Calculated properties

When intermetallic Ni3Pd in Fm-3m is calculated with r2SCAN, the unit cell volume is 189.5 Å³ and the number of atoms in the cell is 16.
We ran r2SCAN on Cu3Ti-type Cu3Sn and found that its unit cell volume is 112.5 Å³, its number of formula units Z is 2 and its volume per atom is 14.07 Å³.
When Y3Ga2Al3N8 (yttrium gallium aluminum nitride) in P3m1 is calculated with PBE, the unit cell volume is 219.1 Å³ and the number of atoms in the cell is 16.
We ran r2SCAN on Er7Os2Po2 in Imm2 and found that its unit cell volume (22 atoms) is 588.1 Å³.
When cubic PbHfO3 in Pm-3m is calculated with CHGNet 0.3.0 (machine-learned potential), the unit cell volume is 71.68 Å³ and the number of formula units Z is 1.
When zinc-blende ZnSe in F-43m is calculated with LDA, the unit cell volume is 177.8 Å³ and the number of atoms in the cell is 8.
When zinc germanium arsenide (ZnGeAs2) in C2 is calculated with optB88-vdW, the unit cell volume (8 atoms) is 193.1 Å³.
When ordered BaHf0.5Ti0.5O3 in Fm-3m is calculated with HSE06, the unit cell volume is 540.4 Å³ and the number of atoms in the cell is 40.
When LiZn2GaMg in I-4m2 is calculated with PET-MAD-S 1.6 (machine-learned potential), the unit cell volume is 186.2 Å³ and the number of formula units Z is 2.
When Ag2S2SnTe in Imm2 is calculated with r2SCAN, the unit cell volume (Z = 2) is 327.2 Å³.
We ran r2SCAN+rVV10, at 300 K with vibrations on HgIn2Te4 in I-42m and found that its unit cell volume is 493.6 Å³ and its number of atoms in the cell is 14.
We ran r2SCAN+U+rVV10 on SrGdMnO4 (strontium gadolinium manganese oxide) in I4mm and found that its unit cell volume (Z = 2) is 178.4 Å³.
We ran r2SCAN on intermetallic Ag2Zn8Al in C2/m and found that its unit cell volume is 328.0 Å³, its number of formula units Z is 2 and its volume per atom is 14.91 Å³.
When Cu5ZnP in P4/mmm is calculated with r2SCAN, the unit cell volume is 87.99 Å³ and the number of formula units Z is 1.
We ran r2SCAN+rVV10 on intermetallic HoZnIn5 in P4/mmm and found that its unit cell volume (7 atoms) is 165.5 Å³.
When HoN in Fm-3m is calculated with r2SCAN, the unit cell volume (8 atoms) is 114.6 Å³ and the volume per atom is 14.32 Å³.
When SeSnTeZn in P3m1 is calculated with SevenNet-l3i5 (machine-learned potential), the unit cell volume (4 atoms) is 128.9 Å³ and the volume per atom is 32.24 Å³.
We ran rSCAN on intermetallic PdCuGa2 in Fm-3m and found that its unit cell volume (16 atoms) is 223.2 Å³ and its volume per atom is 13.95 Å³.
We ran r2SCAN on Ca4Bi2O9 (calcium bismuth oxide) in P21/c and found that its unit cell volume is 822.6 Å³, its number of atoms in the cell is 60 and its volume per atom is 13.71 Å³.
We ran r2SCAN on Sr2Lu6O11 (strontium lutetium oxide) in Pm and found that its unit cell volume is 770.1 Å³, its number of formula units Z is 3 and its volume per atom is 13.51 Å³.
We ran r2SCAN+rVV10 on Rb2Ac2ZrS6 in C2/m and found that its unit cell volume (22 atoms) is 706.9 Å³.
When Ru2PdSi2 (ruthenium palladium silicide) in P4/mbm is calculated with LDA, the unit cell volume is 130.1 Å³ and the number of atoms in the cell is 10.
We ran PBE on Cs3LiBSe4 in P-1 and found that its unit cell volume (Z = 2) is 679.7 Å³.
When InO7ScSi2 in C2/m is calculated with MACE-MPA-0 (machine-learned potential), the unit cell volume (44 atoms) is 536.5 Å³ and the volume per atom is 12.19 Å³.